Computed values

Compound  Theory  Result
titanium trisulfide (001) with a trinickel diselenide (01-12) overlayer  r2SCAN+rVV10  shortest distance across 3.46 Å; interface dipole -0.21 eV
lithium chloride (100) with a potassium(100) overlayer  r2SCAN+rVV10  shortest distance across 3.38 Å; interface dipole 0.499 eV
zinc selenide (110) with a cobalt monosilicide (100) overlayer  r2SCAN+rVV10  shortest distance across 2.39 Å; interface dipole -0.35 eV
MgAs4(100) with a LaMg2(111) overlayer  r2SCAN+rVV10  shortest distance across 2.52 Å; interface dipole -0.03 eV
chromium nitride (100) with an yttrium monoselenide (100) overlayer  r2SCAN+rVV10  shortest distance across 2.32 Å; interface dipole -1.17 eV
silica(101) (P41212) with a zinc germanium nitride (010) overlayer  r2SCAN+rVV10  shortest distance across 1.72 Å
magnesium oxide (100) with a Mo3B2(110) overlayer, fit 2  r2SCAN+rVV10  shortest distance across 2.25 Å; interface dipole 2.63 eV
antimony selenide (100) with a Pt5Se4(001) overlayer  r2SCAN+rVV10  shortest distance across 2.49 Å; interface dipole 0.44 eV
CaIn2P2(10-10) with an YPd3(110) overlayer  r2SCAN+rVV10  shortest distance across 2.28 Å; interface dipole 1.04 eV
neodymium aluminate (10-14) with a trigonal silica(10-10) overlayer  r2SCAN+rVV10  shortest distance across 1.59 Å
I-4 Cu2ZnSnSe4(100) on F-43m GaAs(100)  r2SCAN+rVV10  shortest distance across 2.34 Å
gallium phosphate (0001) with a PdCoO2(0001) overlayer  r2SCAN+rVV10  shortest distance across 2.05 Å; interface dipole -1.69 eV
P4/mbm Hf3Ge2(100) on Pmc21 InGaN2(110) [wurtzite (10-10)]  r2SCAN+rVV10  shortest distance across 2.01 Å; interface dipole -0.637 eV
bismuth oxyselenide (112) with a nickel germanide (011) overlayer  r2SCAN+rVV10  shortest distance across 1.85 Å
gallium arsenide (110) with a LaCu2(10-11) overlayer  r2SCAN+rVV10  shortest distance across 2.39 Å; interface dipole -1.40 eV
BiAlO3(11-20) with a tantalum pentoxide (100) overlayer  r2SCAN+rVV10  shortest distance across 1.95 Å
manganese selenide (100) with a ZrW2(100) overlayer  r2SCAN+rVV10  shortest distance across 2.64 Å; interface dipole 0.27 eV
InGaSb2(001) [zincblende (100)] with a CuPN2(101) overlayer  r2SCAN+rVV10  shortest distance across 1.94 Å
Pmn21 WTe2(001) on F-43m AlP(110)  r2SCAN+rVV10  shortest distance across 3.57 Å; interface dipole -0.19 eV
Fm-3m NbN(100) on P4mm BaTiO3(100)  r2SCAN+rVV10  shortest distance across 2.06 Å; interface dipole -1.21 eV
Pnnm PtGe2(110) on P4/nmm LaCuOSe(100)  r2SCAN+rVV10  shortest distance across 1.92 Å; interface dipole 1.21 eV
NbBO4(110) with an osmium(10-10) overlayer  r2SCAN+rVV10  shortest distance across 2.05 Å; interface dipole -1.28 eV
ScAl3N4(010) [wurtzite (11-20)] with a trigonal germanium dioxide (10-10) overlayer  r2SCAN+rVV10  shortest distance across 1.81 Å; interface dipole 2.16 eV
P63/mmc Er(10-10) on I-4 Cu2ZnSnS4(100)  r2SCAN+rVV10  shortest distance across 2.58 Å